Task: estimate the PBE0 result for tetragonal ordered AlP0.5As0.5 (I-42d).
Answer: calculated energy gap 2.81 eV

Task: estimate the r2SCAN result for tetragonal Sc5Mg2Rh2Pt (P4/mbm).
Answer: number of 3d electrons per scandium atom in filled states 1.9, centre of gravity of the occupied Sc 3d states with respect to the Fermi energy -1.95 eV, number of 4d electrons per rhodium atom in filled states 8.5, centre of gravity of the occupied Rh 4d states with respect to the Fermi energy -2.79 eV, number of 5d electrons per platinum atom in filled states 9.0 and centre of gravity of the occupied Pt 5d states with respect to the Fermi energy -3.82 eV